PET-OMat-S (machine-learned potential) gives AlIn4PSb4 (space group #160) a Voigt–Reuss–Hill shear modulus of 19.34 GPa, a Hill-averaged Young's modulus of 50.17 GPa, an elastic constant C11 of 68.30 GPa, an elastic constant C12 of 30.44 GPa, an elastic constant C13 of 22.64 GPa and an elastic constant C33 of 83.91 GPa.

DFT-r2SCAN predicts that AlInMgO4 (space group #91) has a static dielectric constant ε0 of 9.6.

DFT-HSE06 predicts that LaPtSb (space group #216) has a calculated min. direct gap of 1.111 eV.

DFT-r2SCAN predicts that AgLi2Sn (space group #216) has an unscreened free-carrier plasma energy ħω_p of 6.59 eV, a lowest plasmon frequency of 2.24 eV, an extent of the optically clear region above the plasmon energy of 0.43 eV, a localised surface plasmon Q factor (−ε1/ε2) for 633 nm light of 3.3, a solar absorptance αs (opaque) of 30 % and a T_lum (film thickness 10 nm) of 88 %.